Co2Sn3Te3 (R32) | r2SCAN+rVV10 | energy of formation 0.00 eV per atom
ordered CuAl0.5Ga0.5Se0.5Te1.5 (Cm) | DFT-r2SCAN | energy of formation -0.42 eV per atom
AlIn3Si2S2 (C2) | MACE-MPA-0 (machine-learned potential) | energy of formation -0.21 eV per atom
Ag4Al3 (C2/m) | optB86b-vdW (remark: doubtful: it includes the strain energy of another functional's geometry) | energy of formation -0.06 eV per atom
CrO6Pu (C2) | r2SCAN+rVV10 | energy of formation -2.19 eV per atom
As4BaLi2Na3NbNi (P1) | DFT-r2SCAN | energy of formation -0.75 eV per atom
layered LiRhO2 (R-3m) | DFT-r2SCAN | energy of formation -1.47 eV per atom
In2MgRh4Y (P4/mmm) | DFT-r2SCAN | energy of formation -0.71 eV per atom
B4Hf3N (P63/mmc) | DFT-r2SCAN | energy of formation -1.25 eV per atom
CrRh6Ta (P4/mmm) | DFT-r2SCAN | energy of formation -0.37 eV per atom
Co9Si4Y (I4/mcm) | DFT-r2SCAN | energy of formation -0.40 eV per atom
BaAl2O4 (barium aluminate) (R-3) | DFT-r2SCAN | energy of formation -3.25 eV per atom [measured: BaAl2O4 (hexagonal, P63): formation enthalpy -2324.2 kJ/mol (298 K)]